With r²SCAN+U, we obtain for Ag1 Mn3 O8 (space group C2/m) an Ag 4d orbital occupancy per atom of 9.4, a centroid of the occupied Ag 4d PDOS (EF = 0) of -3.13 eV, a Mn 3d orbital occupancy per atom of 4.8, a centroid of the occupied Mn 3d PDOS (EF = 0) of -4.96 eV, an O 2p orbital occupancy per atom of 4.8 and a centroid of the occupied O 2p PDOS (EF = 0) of -3.95 eV.

With Boltzmann equation in r²SCAN, with Ge's mass set to 28.1, we obtain for C4 Ge1 Si3 (space group I-42m) (temperature: 300, grain: 20, mass of: Ge, mass: 28.1) a Tr(κph)/3 at T = 300 K from the phonon Boltzmann equation at the r2SCAN level, with one atomic species assigned a different mass of 360.73 W m⁻¹ K⁻¹, a lattice thermal conductivity along the most conductive direction at 300 K (BTE, r2SCAN, atomic mass of one element changed) of 372.56 W m⁻¹ K⁻¹, a lattice thermal conductivity along the least conductive direction at 300 K (BTE, r2SCAN, one element's atomic mass modified) of 337.07 W m⁻¹ K⁻¹, a ratio of κph along the most conductive direction to that along the least conductive at 300 K with one element assigned a different mass (Boltzmann transport, r²SCAN meta-GGA) of 1.11, a direction-averaged κL at 300 K without isotope scattering (r2SCAN phonon BTE, modified atomic mass for one element) of 426.61 W m⁻¹ K⁻¹ and a mean fractional linewidth ⟨Γ/ω⟩ at T = 300 K from the phonon BTE (r2SCAN, one element assigned a different mass) of 0.13 %.

With HSE, we obtain for O_N–v_Si in sinoite (Si2N2O) (remark: O_N–v_Si can rearrange into a lower defect; the host may rearrange around v_Si(-2); v_Si can rearrange into a lower defect) an Eb (EF = Ev + Eg/2, energy released on pairing) of 3.90 eV.

Calculations on the (101) surface of Ge6 Sb1 Sc3 Te12 (space group P-1) with r²SCAN+rVV10 yield a surface ionization energy of 4.65 eV.

Calculations on Rh4 V1 Zn3 (space group Pmmm) with r²SCAN yield a ρλ along the worst axis of 26.1 ×10⁻¹⁶ Ω m² and a transport spin polarisation of -6 %.

Calculations on ZnWO4 (space group P2/c) (at 300 K) with r²SCAN yield a median group speed of heat-carrying modes in the direction of poorest heat conduction of 1.7 km/s and a median phonon lifetime (heat-carrying modes, minimum-κ direction) of 5.5 ps.

Calculations on the PtTe2/monolayer α-In2Se3 (tetrahedral In down) junction with r²SCAN+rVV10 with HSE06 band edges (remark: this method failed a lab check: a barrier's change between two contacts, against spectra) yield a φBn of 0.340 eV and a φBp of 1.20 eV.

With MACE-MPA-0 (machine-learned potential), we obtain for NiCu3In2 (space group P-3m1) a lowest optical-branch frequency at the BZ center (negative for an imaginary mode) of 71.22 cm^-1.